Compound & Space group & System & Functional & Energy in PBEsol above the lower structure in its try's report [meV per atom] \\
\hline
BaAl$_2$Si$_2$ & #139 & compare: structure & PBEsol against the same structure & -8 \\